DFT results

crystal, space group, theory, result
Zr₂Mo₃Si₄, #14, DFT-r2SCAN, "plasma energy ħω_p 2.80 eV; rms band velocity at the Fermi level 2.73 ×10⁵ m/s; ρ_0λ product 18.5 ×10⁻¹⁶ Ω m²; ω_p,min 2.61 eV; Drude plasma energy (maximum over directions) 2.90 eV; resistivity–mean free path product along the best axis 16.8 ×10⁻¹⁶ Ω m²"
Sc₂MoRu₃, #65, DFT-r2SCAN, unscreened free-electron (Drude) plasma energy 4.40 eV; lowest of the three principal unscreened plasma energies 3.27 eV; lowest plasmon energy ħω_pl 10.86 eV; solar energy absorption of an opaque layer 40 %; visible light transmittance of a 10 nm film 12 %; spectral width of the hyperbolic regime 0.00 eV
Ca2TaNbO4F2, Ima2, DFT-r2SCAN, bulk modulus K 136 GPa
KVPO₄·H₂O, #31, DFT-HSE06, max abs(m) in V atomic spheres 2.26 μB